crystal  theory  remark  result
Ti3AlN(100)/RuAl(100)  r²SCAN+rVV10  -  work of separation 7.48 J/m²; shortest distance across 2.50 Å; contact potential -0.63 eV
cubic ZnS(110)/GaSb(110)  r²SCAN+rVV10  -  work of separation 0.36 J/m²; shortest distance across 2.39 Å; interface dipole 0.36 eV
Au(111)/Lu2WO6(100)  r²SCAN+rVV10  this method failed a lab check: work of separation  work of separation 0.756 J/m²
P63/m Ba4Ta2O9(0001) on Fd-3m ZnCr2O4(111)  r²SCAN+rVV10  -  work of separation 1.08 J/m²; shortest distance across 1.86 Å; interface dipole -4.22 eV
P63mc CdS(11-20) on C2/m MgV2O6(001)  r²SCAN+rVV10  -  work of separation 0.40 J/m²; shortest distance across 2.27 Å; interface dipole -0.12 eV
ZrH2(101)/AgAlTe2(103), fit 4  r²SCAN+rVV10  this method failed a lab check: work of separation  work of separation 1.23 J/m²
Nb4AlC3(0001)/δ-NbN(100)  r²SCAN+rVV10  -  work of separation 3.03 J/m²; shortest distance across 2.16 Å; contact potential 1.36 eV
cubic ZrO2(111)/YI3(0001)  r²SCAN+rVV10  -  work of separation 0.318 J/m²; shortest distance across 3.15 Å; interface dipole 0.430 eV
XeF4(100)/c-BN(110)  r²SCAN+rVV10  -  work of separation 1.60 J/m²; shortest distance across 1.33 Å; interface dipole 1.49 eV
WB2(0001)/GeSb2Te4(0001)  r²SCAN+rVV10  this method failed a lab check: work of separation  work of separation 2.51 J/m²
Pm-3m HoTl(110) on Fd-3m La2Hf2O7(110)  r²SCAN+rVV10  this method failed a lab check: work of separation  work of separation 1.31 J/m²
PtAl(111)/AlB2-type YSi2(11-20)  r²SCAN+rVV10  -  work of separation 3.13 J/m²; shortest distance across 2.32 Å; contact potential 0.87 eV